Computed values

Within r²SCAN, Mg3FeInN4 [Cc, #9] is found to have a unit-cell volume (72 atoms) of 933.8 Å³.
Within r²SCAN, YAg2Ga2 [I4/mmm, #139] is found to have a volume of the unit cell of 195.5 Å³, a number of formula units Z of 2 and a volume per atom of 19.55 Å³.